Simulation summary

compound  symmetry  system  method  result
monoclinic AgCuF4  P21/c  -  r2SCAN shifted to the HSE06 gap  calculated optical absorption onset relative to Eg 0.11 eV; photon energy hν at the 10 per micron onset of direct absorption 2.28 eV; 589 nm absorption coefficient due to k-conserving transitions 0.00 per μm; theoretical maximum power conversion efficiency of a 0.5 μm thick solar cell from direct absorption 16.0 %
orthorhombic AgCuLa2Mg4  Amm2  -  r²SCAN  spectral reflectance R(λ) at 450 nm 68 %; spectral reflectance R(λ) at 550 nm 69 %; spectral reflectance R(λ) at 633 nm 68 %; spectral reflectance R(λ) at 650 nm 68 %
NaCl-type GaTe  -  (1 1 0) surface plane, GaTe termination above GaTe  r²SCAN  perpendicular relaxation of the outermost tellurium atoms away from the slab's central plane 0.39 Å
orthorhombic Fe2MnNi4Pt4  Immm  -  r²SCAN  E_f -0.26 eV per atom
trigonal CdH9K3Mg2  P-3m1  -  r²SCAN  energy above the convex hull 28 meV atom⁻¹; atomization energy per atom 2.14 eV per atom; theoretical density 2.43 g/cm3
orthorhombic As4K2SiZn3  C222  -  r²SCAN  band center ε_4s − E_VBM of occupied As states -10.31 eV; n(As 4p) per atom summed over filled states 4.3; band center ε_4p − E_VBM of occupied As states -2.48 eV
monoclinic Na2O4RhTl  P2/m  -  r2SCAN shifted to the HSE06 gap  long-wavelength refractive index 2.32; optical permittivity ε_opt 5.38; n at 589 nm 2.50; long-wavelength birefringence 0.409; optical birefringence at 589 nm 0.583; photon energy hν at the 1 per micron onset of direct absorption 2.73 eV
monoclinic AcK3Te6U2  C2/m  -  r2SCAN+rVV10  atomic volume 38.4 A^3/atom